{"compound": "B2 NbRu", "method": "AM05", "unit cell volume (2 atoms) [Å³]": 30.75}
{"compound": "Fe1 Ni4 Pd2 Pt1", "space_group": "No. 99", "method": "MACE-MPA-0 (machine-learned potential)", "unit cell volume (8 atoms) [Å³]": 103.3, "volume per atom [Å³]": 12.91}
{"compound": "Ga2Al3P4As", "space_group": "Imm2", "method": "MS1", "unit cell volume [Å³]": 422.1, "number of atoms in the cell": 20, "volume per atom [Å³]": 21.11}
{"compound": "Ge7 O32 P1 Sr16", "space_group": "No. 1", "method": "r²SCANh", "unit cell volume [Å³]": 833.3, "number of atoms in the cell": 56}
{"compound": "B2 Ru2 Zr1", "space_group": "No. 70", "method": "r²SCAN", "unit cell volume (40 atoms) [Å³]": 537.2}
{"compound": "Sr2ZnTeO6", "space_group": "P21/c", "method": "r²SCAN", "unit cell volume [Å³]": 251.6, "number of atoms in the cell": 20, "volume per atom [Å³]": 12.58}
{"compound": "SrCaSi", "space_group": "Pnma", "method": "PET-OMAD-S (machine-learned potential)", "unit cell volume [Å³]": 350.2, "number of atoms in the cell": 12}
{"compound": "Ge2 Mn1 Sc1 Si1", "space_group": "No. 65", "method": "PBE", "unit cell volume (20 atoms) [Å³]": 343.2}
{"compound": "Ca3HfCAs2", "space_group": "P-6m2", "method": "r²SCAN", "unit cell volume [Å³]": 169.0, "number of atoms in the cell": 7}
{"compound": "AlCd2", "space_group": "I4/mmm", "method": "PBE", "unit cell volume [Å³]": 130.1, "number of formula units Z": 2}
{"compound": "2H-barium manganese trioxide", "space_group": "No. 194", "method": "r²SCAN", "unit cell volume [Å³]": 137.4, "number of formula units Z": 2, "volume per atom [Å³]": 13.74}
{"compound": "Cu2 Ge1 Se1 Te2", "space_group": "No. 8", "method": "PET-OMAD-S (machine-learned potential)", "unit cell volume (12 atoms) [Å³]": 295.1}